DFT results

| crystal | symmetry | theory | result |
|---|---|---|---|
| La2YC6 | C2/m | optB86b-vdW | cell volume V 282.4 Å³; number of formula units Z 2; volume per atom 15.69 Å³ |
| Pb2PtO4 | Pbam | DFT (r2SCAN) | cell volume V 462.3 Å³; number of atoms in the cell 28 |